crystal; symmetry; method; result
protonated trititanate (Ti3O5(OH)2); C2/m; DFT (r2SCAN); "unit cell volume (Z = 4) 557.8 Å³; volume per atom 11.62 Å³"
ordered In0.2Al0.8P0.6As0.4; I-4m2; DFT (LDA); cell volume (20 atoms) 438.4 Å³
Cu3AsSe2S2; Cmm2; DFT-PBE; "cell volume (16 atoms) 327.5 Å³; volume per atom 20.47 Å³"
Cr5Pb; Cmmm; DFT-PBEsol; unit cell volume (Z = 2) 155.7 Å³